Computed values

| formula | space group | system | measured | functional | remark | result |
|---|---|---|---|---|---|---|
| In6Mg2Sr | Immm, no. 71 | neutral missing In atom (5-fold site), supercell of 36 atoms | - | r2SCAN | doubtful: a label or description may not fit the structure that was computed | mean outward shift of the defect site's first shell of neighbours -0.595 Å; largest shift of a host atom 2.418 Å |
| fcc Ag(111) on top of hexagonal LaGa2(0001) | - | - | - | r2SCAN+rVV10 | - | work of separation 2.08 J/m²; shortest distance across 2.58 Å; contact potential 0.19 eV |
| C36 MgNi2 | P63/mmc | (10-13) surface | - | r2SCAN+rVV10 | - | surface energy 2.07 J/m2 |
| Cd2SrRb3Cl9 | P-3m1, no. 164 | - | - | r2SCAN+rVV10 | - | distance to the next valence band 0.00 eV |
| Al2Pd9Te | P4/mmm, no. 123 | - | - | r2SCAN | - | mean interband ε2 from 800 to 2500 nm 45 |
| HfCo2SiGe | I4mm, no. 107 | 3/3 SL | - | r2SCAN | - | density 9.712 g/cm³; mean distance to the nearest neighbour 2.370 Å; lattice constant a 3.733 Å; lattice constant c 29.23 Å; mean distance from Si to its 5 nearest neighbours 2.241 Å; mean distance from Ge to its 5 nearest neighbours 2.304 Å |
| Pb5GeBr12 | C2/m, no. 12 | - | - | r2SCAN+rVV10 | - | field gradient Vzz (Ge) 0.78 ×10²¹ V/m²; field gradient's asymmetry (Ge) 0.04; quadrupole coupling size (Ge) 3.72 MHz; highest NQR line (Ge) 0.620 MHz |
| Cr2MnSe3S | Cm, no. 8 | - | - | r2SCAN | without LO-TO splitting | top optical phonon 334 cm-1 |
| Y12Ni5In | Immm | - | - | r2SCAN | - | interband ε2 (3 eV) 12; interband ε2 (5 eV) 5.8 |
| SnZnMg4 | R-3m, no. 166 | - | - | r2SCAN | - | interband ε2 (0.5 eV) 65; interband ε2 (0.75 eV) 32; interband ε2 (1 eV) 16; interband ε2 (1.25 eV) 10; interband ε2 (1.5 eV) 7.3; interband ε2 (2 eV) 5.9 |
| RuSb4 | C2221 | - | - | LDA | - | calculated band gap 0.18 eV |
| Ta2CTeS | P3m1, no. 156 | - | - | r2SCAN+rVV10 | - | layer thickness between outermost nuclei 5.92 Å; layer strain when freed 0.0 %; layer spacing in the crystal 9.15 Å; shortest contact between layers 3.75 Å |
| rock-salt thorium monocarbide | - | - | - | r2SCAN | - | electrons per atom (filled shells, Th 6d) 2.3; electrons per atom (filled shells, Th 5f) 0.5; band centre from the Fermi level (filled shells, Th 5f) -1.64 eV; electrons per atom (filled shells, C 2p) 3.1; band centre from the Fermi level (filled shells, C 2p) -1.58 eV |
| PbMgF6 | R-3 | holes | - | HSE06 + SOC | The holes are so heavy that they may hop rather than move in bands, which the calculation assumes | Seebeck coefficient at 600 K (doping 1e+18 per cm³) 899 μV/K; Seebeck coefficient at 600 K (doping 1e+19 per cm³) 701 μV/K; Seebeck coefficient at 600 K (doping 1e+20 per cm³) 503 μV/K; Seebeck coefficient at 600 K (doping 1e+21 per cm³) 304 μV/K |
| LaTl2RbI6 | R3, no. 146 | - | - | r2SCAN+rVV10 | - | energy of formation -1.29 eV/atom |
| TiPu2F8 | C2/m, no. 12 | - | - | r2SCAN+U | - | volume 15.2 Å³/atom |
| indium gallium zinc oxide | R3m, no. 160 | Sn on the In site | - | r2SCAN with HSE06 band edges | further charges may be stable | transition level below conduction band (+1/0) 0.03 eV |
| C20H10O18Sm2 | P-1 | - | - | r2SCAN+rVV10 | - | elastic constant (C44) 24.4 GPa; elastic constant (C55) 24.6 GPa; elastic constant (C66) 41.4 GPa; elastic constant (C14) -6.5 GPa; elastic constant (C15) 18.3 GPa; elastic constant (C16) -4.5 GPa |
| BaLu2Se4 | Pnma | - | density 6.97 g/cm³ (CaFe2O4 type, X-ray) | r2SCAN+rVV10 | - | energy above hull 0.0 meV/atom; cohesive energy 5.42 eV/atom; density 6.94 g/cm³ |
| potassium sesquioxide | Cc, no. 9 | - | - | r2SCAN | - | calculated whole band gap of the insulating spin 4.47 eV |
| CaScB4 | P6/mmm | - | - | r2SCAN | - | mean interband ε2 from 800 to 2500 nm 13 |
| ZnIrNb | P-6m2, no. 187 | - | - | PBEsol | - | lowest optical phonon at the zone centre (negative if imaginary) 59.85 cm⁻¹ |
| Zn3LaMg2 | P6/mmm, no. 191 | - | - | M06-SX | - | calculated band gap 0.00 eV |
| Fe2Sc3Mg | P4/mmm, no. 123 | - | - | LDA | - | calculated band gap 0.00 eV |